Simulation summary

Pnnm CrB4(100) on P-3m1 La2O3(0001); r2SCAN+rVV10 (remark: this method failed a lab check: work of separation); work of interfacial separation 2.10 J/m2
Bi(0001) deposited on Li2O(110); r2SCAN+rVV10 (remark: this method failed a lab check: a work of adhesion's change between two substrates); work of separation (WoS) 0.340 J/m2; W_adh (upper limit 2 × metal surface energy) 0.339 J/m2; θc 84.8 degrees
hexagonal Mg(0001)/cubic YPd3(111); r2SCAN+rVV10; work of interfacial separation 2.47 J/m2; minimum atom–atom distance between film and substrate 2.54 Å; Φ(Mg) − Φ(YPd3) -0.248 eV
CuAu-I-type MnPt(001)/tetragonal ZrAl3(001); r2SCAN+rVV10; work of interfacial separation 5.46 J/m2; minimum atom–atom distance between film and substrate 2.59 Å; Φ(MnPt) − Φ(ZrAl3) 0.90 eV
rhombohedral KErTe2(0001)/rhombohedral Bi2Te2Se(0001); r2SCAN+rVV10; work of interfacial separation 0.363 J/m2; minimum atom–atom distance between film and substrate 3.63 Å; interfacial dipole energy -2.65 eV
hexagonal NbB2(11-20)/orthorhombic La3TaO7(110); r2SCAN+rVV10 (remark: this method failed a lab check: work of separation); work of interfacial separation 1.60 J/m2
monoclinic Pt5Se4(001)/tetragonal MnAl(201); r2SCAN+rVV10; work of interfacial separation 2.14 J/m2; minimum atom–atom distance between film and substrate 2.40 Å; Φ(Pt5Se4) − Φ(MnAl) 1.22 eV
P6422 TaSi2(0001) on P-3m1 CaCd2Sb2(0001); r2SCAN+rVV10 (remark: this method failed a lab check: work of separation); work of interfacial separation 1.65 J/m2
cubic CdS(110)/monoclinic Al2Ge2O7(110); r2SCAN+rVV10; work of interfacial separation 0.705 J/m2; minimum atom–atom distance between film and substrate 2.19 Å; interfacial dipole energy -0.416 eV
F-43m ZnSe(110) on I-42d CdSnP2(110); r2SCAN+rVV10; work of separation (WoS) 1.30 J/m2; d_min across the interface 2.31 Å; dipole at the interface 0.09 eV
cubic TiW(100) [bcc (100)]/cubic SrSe(100); r2SCAN+rVV10 (remark: this method failed a lab check: work of separation); work of interfacial separation 1.15 J/m2
Ni(001) deposited on WO3(001); r2SCAN+rVV10 (remark: this method failed a lab check: a work of adhesion's change between two substrates); work of separation (WoS) 1.16 J/m2; W_adh (upper limit 2 × metal surface energy) 1.16 J/m2; θc 127 degrees